Simulation summary

| crystal | space group | system | method | result |
|---|---|---|---|---|
| Ba$_2$NiP$_2$ | I4/mmm | - | GGA-PBEsol | V/N 30.1 Å³/atom |
| Mg5Ag4Sn | P4/mmm | 119Sn Mössbauer spectrum | r²SCAN | Sn isomer shift δ (vs. CaSnO$_3$ or SnO$_2$) 2.50 mm/s; tin quadrupole splitting Δ 0.46 mm/s; zz component of the Sn electric-field-gradient tensor in its principal axis system -5.53 ×10²¹ V/m²; asymmetry parameter of the electric field gradient at Sn 0.00 |
| Gd$_3$MgO | Pm$\bar{3}$m | - | r²SCAN | modulus of rigidity 40 GPa; Young's modulus 100 GPa |
| Fr$_2$NiH$_6$ | Fm$\bar{3}$m | - | r²SCAN | E$_f$ -0.23 eV per atom |
| YNb$_2$Al$_4$ | I4/mmm | - | GGA-PBEsol | bulk modulus B$_0$ 119 GPa |
| Sr$_3$Co$_2$O$_6$ | Ccce | - | PBEsol+DMFT at 600 K, paramagnetic | largest unscreened (instantaneous) local moment along one axis within DMFT 3.67 μ_B; maximum persistent local magnetic moment along one axis in the paramagnetic state (DMFT) 3.60 μ_B; DMFT band gap in the paramagnetic phase 1.9 eV |
| Sc$_6$PS$_3$ | P2$_1$/m | - | r²SCAN | plasma energy ħω_p 1.61 eV; √⟨v_F²⟩ 1.83 ×10⁵ m/s; resistivity–mean free path product (ρλ) 37.0 ×10⁻¹⁶ Ω m²; minimum plasma energy ħω_p 1.49 eV; max. plasma freq. 1.75 eV; ρ × λ (best axis) 34.3 ×10⁻¹⁶ Ω m² |
| Cu$_2$Ga$_3$ | P$\bar{3}$m1 | +1.5% uniaxial strain along [0001] | GGA-PBEsol | DOS near E$_F$ (about ±0.2 eV) 0.368 states/eV per atom; energy relative to the unstrained structure 1.397 meV/atom; applied uniaxial stress (σ > 0 for tension) 1.681 GPa |